trigonal Ta3NbTi2C6 (tantalum niobium titanium carbide) [P3m1, No. 156] was studied in DFT (PBEsol), where its unit cell volume (12 atoms) equals 127.5 Å³.

dolomite-type BaTi(BO3)2 [R-3] was studied in r2SCANh, where its unit cell volume (hexagonal axes) equals 358.8 Å³, its number of atoms in the cell equals 30 and its volume per atom equals 11.96 Å³.

Within DFT (PBEsol), rhombohedral Ga2AlInO6 (gallium aluminum indium oxide) [R3, No. 146] is found to have a unit cell volume (hexagonal axes) of 302.4 Å³ and a number of formula units Z of 3.

Within SCAN, zinc-blende GaP [F-43m] is found to have a unit cell volume of 164.1 Å³ and a number of atoms in the cell of 8.

rhombohedral Ca2 H3 O6 Ru1 [R3, No. 146] was studied in r2SCAN+rVV10, where its unit cell volume (hexagonal axes, 36 atoms) equals 380.9 Å³.

vacancy-ordered double perovskite Cs2TeBr6 [Fm-3m] was studied in DFT (PBEsol), where its unit cell volume equals 1284 Å³ and its number of formula units Z equals 4.

orthorhombic LaGaSe3 (lanthanum gallium selenide) [Pnma, No. 62] was studied in DFT (r2SCAN), where its unit cell volume (20 atoms) equals 469.4 Å³.

Within PET-OMAD-S (machine-learned potential), orthorhombic In2 N4 S1 Se1 Ti8 [Imm2, No. 44] is found to have a unit cell volume of 421.8 Å³ and a number of formula units Z of 2.

tetragonal BaMnCoP2 (barium manganese cobalt phosphide) [I-4m2, No. 119] was studied in DFT (r2SCAN), where its unit cell volume (10 atoms) equals 179.4 Å³ and its volume per atom equals 17.94 Å³.

Within DFT (r2SCAN), U2Os3Si [P63/mmc] is found to have a unit cell volume of 203.0 Å³ and a number of formula units Z of 2.

cubic Au2Sn intermetallic [Fm-3m, No. 225] was studied in hybrid DFT (HSE06), where its unit cell volume (Z = 4) equals 267.8 Å³ and its volume per atom equals 22.32 Å³.

trigonal Al1 As1 In1 Sb1 [P3m1, No. 156] was studied in PET-OMAD-S (machine-learned potential), where its unit cell volume equals 114.4 Å³ and its number of formula units Z equals 1.

Within DFT (PBEsol), Nb5Co2 [I4/mmm] is found to have a unit cell volume of 215.9 Å³ and a number of atoms in the cell of 14.

Within r2SCAN+rVV10, monoclinic Ba4HgZnP4 (barium mercury zinc phosphide) [Cm, No. 8] is found to have a unit cell volume of 601.0 Å³ and a number of formula units Z of 2.

monoclinic Ge1 K1 O5 Ru1 [C2/c, No. 15] was studied in DFT (r2SCAN), where its unit cell volume equals 413.4 Å³, its number of formula units Z equals 4 and its volume per atom equals 12.92 Å³.

Ag [Fm-3m] was studied in DFT-LDA, where its unit cell volume (4 atoms) equals 64.50 Å³ and its volume per atom equals 16.12 Å³.